Calculated properties

ScTiCo₂ intermetallic [P4/mmm] was studied in PET-OMat-S (machine-learned potential), where its cell volume V (4 atoms) equals 56.96 Å³. TeO₂ [C2/c] was studied in rev-vdW-DF2, where its unit-cell volume (Z = 4) equals 187.1 Å³ and its volume per atom equals 15.59 Å³.